Computed values

DFT (r2SCAN) gives Cu₁₄ZnGa in Amm2, orthorhombic a ⟨q_Bader⟩(Cu) of -0.03 e, a ⟨q_Bader⟩(Zn) of 0.19 e and a ⟨q_Bader⟩(Ga) of 0.20 e.
r²SCAN+rVV10 gives WMo₂Se₆ in P3m1, trigonal a ⟨q_Bader⟩(W) of 1.17 e, a ⟨q_Bader⟩(Mo) of 1.06 e and a ⟨q_Bader⟩(Se) of -0.55 e.
r²SCAN+rVV10 gives RbAc₂AlS₅ in I4/mcm, tetragonal a ⟨q_Bader⟩(Rb) of 0.82 e, a ⟨q_Bader⟩(Al) of 2.36 e, a ⟨q_Bader⟩(Ac) of 2.08 e and a ⟨q_Bader⟩(S) of -1.47 e.
DFT (r2SCAN) predicts that Ta₂Rh₂GaSb in I4̄2d, tetragonal has a ⟨q_Bader⟩(Ta) of 1.43 e, a ⟨q_Bader⟩(Rh) of -1.44 e, a ⟨q_Bader⟩(Ga) of 0.10 e and a ⟨q_Bader⟩(Sb) of -0.10 e.
r²SCAN+U gives MnRhGeO6 in P42nm a ⟨q_Bader⟩(Mn) of 2.06 e, a ⟨q_Bader⟩(Rh) of 1.73 e, a ⟨q_Bader⟩(Ge) of 2.57 e and a ⟨q_Bader⟩(O) of -1.06 e.
DFT (r2SCAN) gives Sr4Pd in Pm-3m a ⟨q_Bader⟩(Sr) of 0.62 e and a ⟨q_Bader⟩(Pd) of -2.49 e.
DFT (r2SCAN) gives BiAlO₃ in P2₁/c, monoclinic a ⟨q_Bader⟩(Bi) of 1.95 e, a ⟨q_Bader⟩(Al) of 2.57 e and a ⟨q_Bader⟩(O) of -1.50 e.
DFT (r2SCAN) gives Mg₂InCr₃S₈ in R3̄m, rhombohedral a ⟨q_Bader⟩(Mg) of 1.68 e, a ⟨q_Bader⟩(In) of 1.46 e, a ⟨q_Bader⟩(Cr) of 1.45 e and a ⟨q_Bader⟩(S) of -1.14 e.
DFT (r2SCAN) predicts that Mg₃NiPd₂Ga₃ in P6̄2m, hexagonal has a ⟨q_Bader⟩(Mg) of 1.59 e, a ⟨q_Bader⟩(Ni) of -0.92 e, a ⟨q_Bader⟩(Pd) of -1.61 e and a ⟨q_Bader⟩(Ga) of -0.21 e.
DFT (r2SCAN) predicts that SrPt₂In₂ in I4/mmm, tetragonal has a ⟨q_Bader⟩(Sr) of 1.46 e, a ⟨q_Bader⟩(Pt) of -1.26 e and a ⟨q_Bader⟩(In) of 0.53 e.
DFT (r2SCAN) gives Y₄Rh₃ in R3̄m, rhombohedral a ⟨q_Bader⟩(Y) of 1.52 e and a ⟨q_Bader⟩(Rh) of -2.03 e.
DFT (r2SCAN) gives V₄C₂P in Cmcm, orthorhombic a ⟨q_Bader⟩(V) of 1.26 e, a ⟨q_Bader⟩(C) of -1.77 e and a ⟨q_Bader⟩(P) of -1.51 e.
DFT (r2SCAN) predicts that Ba4Ir3O10 in Cmce has a ⟨q_Bader⟩(Ba) of 1.61 e, a ⟨q_Bader⟩(Ir) of 1.64 e and a ⟨q_Bader⟩(O) of -1.13 e.
r²SCAN+rVV10 gives C8H8Br2CoN4 in I4122 a ⟨q_Bader⟩(Co) of 1.25 e, a ⟨q_Bader⟩(C) of 0.55 e, a ⟨q_Bader⟩(N) of -1.34 e, a ⟨q_Bader⟩(H) of 0.13 e and a ⟨q_Bader⟩(Br) of -0.67 e.
r²SCAN+U gives Na₂CaNpO₄ in P2/m, monoclinic a ⟨q_Bader⟩(Na) of 0.87 e, a ⟨q_Bader⟩(Ca) of 1.54 e, a ⟨q_Bader⟩(Np) of 2.37 e and a ⟨q_Bader⟩(O) of -1.41 e.
DFT (r2SCAN) gives W₅Mo₇ in C2/m, monoclinic a ⟨q_Bader⟩(W) of -0.09 e and a ⟨q_Bader⟩(Mo) of 0.06 e.
r²SCAN+rVV10 gives RbYCuSe₃ in P2₁/m, monoclinic a ⟨q_Bader⟩(Rb) of 0.81 e, a ⟨q_Bader⟩(Y) of 1.94 e, a ⟨q_Bader⟩(Cu) of 0.44 e and a ⟨q_Bader⟩(Se) of -1.06 e.
DFT (r2SCAN) predicts that Ni₂Al₂Si in P3̄m1, trigonal has a ⟨q_Bader⟩(Ni) of -1.91 e, a ⟨q_Bader⟩(Al) of 1.90 e and a ⟨q_Bader⟩(Si) of 0.02 e.
r²SCAN+rVV10 predicts that C₁₇H₁₂MnNO₄ in P1̄, triclinic has a ⟨q_Bader⟩(N) of -1.31 e, a ⟨q_Bader⟩(H) of 0.06 e, a ⟨q_Bader⟩(Mn) of 1.30 e, a ⟨q_Bader⟩(C) of 0.25 e and a ⟨q_Bader⟩(O) of -1.22 e.
DFT (r2SCAN) gives UCu₄Au in F4̄3m, cubic a ⟨q_Bader⟩(U) of 1.52 e, a ⟨q_Bader⟩(Cu) of -0.17 e and a ⟨q_Bader⟩(Au) of -0.85 e.
r²SCAN+rVV10 predicts that K₃AlBr₆ in Cmc2₁, orthorhombic has a ⟨q_Bader⟩(K) of 0.85 e, a ⟨q_Bader⟩(Al) of 2.36 e and a ⟨q_Bader⟩(Br) of -0.82 e.
r²SCAN+rVV10 gives RbBBr4 in Cmcm a ⟨q_Bader⟩(Rb) of 0.87 e, a ⟨q_Bader⟩(B) of 1.51 e and a ⟨q_Bader⟩(Br) of -0.59 e.
DFT (r2SCAN) predicts that HfCoP in Pnma has a ⟨q_Bader⟩(Hf) of 1.63 e, a ⟨q_Bader⟩(Co) of -0.26 e and a ⟨q_Bader⟩(P) of -1.38 e.
DFT (r2SCAN) gives Ca16Si17N34 in F-43m a ⟨q_Bader⟩(Ca) of 1.53 e, a ⟨q_Bader⟩(Si) of 3.15 e and a ⟨q_Bader⟩(N) of -2.29 e.
DFT (r2SCAN) gives Ho₂HfS₅ in Pnma, orthorhombic a ⟨q_Bader⟩(Ho) of 1.97 e, a ⟨q_Bader⟩(Hf) of 2.25 e and a ⟨q_Bader⟩(S) of -1.24 e.
r²SCAN+rVV10 predicts that C₁₈H₁₀ClN₃O₃ in P1̄, triclinic has a ⟨q_Bader⟩(C) of 0.34 e, a ⟨q_Bader⟩(H) of 0.13 e, a ⟨q_Bader⟩(O) of -1.12 e, a ⟨q_Bader⟩(N) of -1.26 e and a ⟨q_Bader⟩(Cl) of -0.25 e.
DFT (r2SCAN) gives La₄ZnGa₂ in R3̄m, rhombohedral a ⟨q_Bader⟩(La) of 1.08 e, a ⟨q_Bader⟩(Zn) of -0.82 e and a ⟨q_Bader⟩(Ga) of -1.74 e.
DFT (r2SCAN) gives V12Pt3As in Pmmm a ⟨q_Bader⟩(V) of 0.70 e, a ⟨q_Bader⟩(Pt) of -2.29 e and a ⟨q_Bader⟩(As) of -1.53 e.
DFT (r2SCAN) gives ZrAg₂ in Cmcm, orthorhombic a ⟨q_Bader⟩(Zr) of 1.39 e and a ⟨q_Bader⟩(Ag) of -0.69 e.
r²SCAN+U predicts that HgZnCoF₆ in P3̄1c, trigonal has a ⟨q_Bader⟩(Hg) of 1.39 e, a ⟨q_Bader⟩(Zn) of 1.52 e, a ⟨q_Bader⟩(Co) of 1.55 e and a ⟨q_Bader⟩(F) of -0.74 e.
r²SCAN+U+rVV10 predicts that Rb₃Hg₂NiCl₉ in P3̄m1, trigonal has a ⟨q_Bader⟩(Rb) of 0.89 e, a ⟨q_Bader⟩(Hg) of 0.97 e, a ⟨q_Bader⟩(Ni) of 1.18 e and a ⟨q_Bader⟩(Cl) of -0.64 e.
r²SCAN+rVV10 gives ordered HgSe₀.₂S₀.₈ in P3m1, trigonal a ⟨q_Bader⟩(Hg) of 0.56 e, a ⟨q_Bader⟩(Se) of -0.44 e and a ⟨q_Bader⟩(S) of -0.59 e.